Within SCAN, TaSiC2 [P63mc] is found to have a unit cell volume of 97.35 Å³, a number of atoms in the cell of 8 and a volume per atom of 12.17 Å³.
PdSnTe4 [C2/m] was studied in rVV10, where its unit cell volume (Z = 2) equals 360.3 Å³.
Within DFT (r2SCAN), Sr5Fe6O8N4 [C2] is found to have a unit cell volume of 718.5 Å³, a number of formula units Z of 2 and a volume per atom of 15.62 Å³.
Within DFT (r2SCAN), Zn₂Hg₂Se₃Te [Cm] is found to have a unit cell volume (16 atoms) of 438.4 Å³.
CSi₂ [I-4m2] was studied in GFN1-xTB (tight binding), where its unit cell volume (Z = 4) equals 171.5 Å³ and its volume per atom equals 14.29 Å³.
Within AM05, Cu₂AuMg₃ [P-3m1] is found to have a unit cell volume of 94.64 Å³ and a number of formula units Z of 1.
In₃PtRh₂Mg₃ [P-62m] was studied in PET-OMat-S (machine-learned potential), where its unit cell volume (9 atoms) equals 165.1 Å³ and its volume per atom equals 18.35 Å³.
Within DFT (r2SCAN), Ag₃Rb₂P₂ [P-3m1] is found to have a unit cell volume of 426.4 Å³, a number of atoms in the cell of 14 and a volume per atom of 30.46 Å³.
Zn₂Mg₃S₅ [R-3m] was studied in DFT (r2SCAN), where its unit cell volume (hexagonal axes) equals 512.0 Å³ and its number of formula units Z equals 3.
La4RhGe3 [Pmm2] was studied in DFT (r2SCAN), where its unit cell volume equals 209.4 Å³ and its number of atoms in the cell equals 8.
Within MACE-MPA-0 (machine-learned potential), ScPtAgZn [F-43m] is found to have a unit cell volume (16 atoms) of 272.6 Å³.
Within DFT (PBE), Cu3Au-type Zn₃Mn (remark: not the ground state) is found to have a unit cell volume (4 atoms) of 55.08 Å³.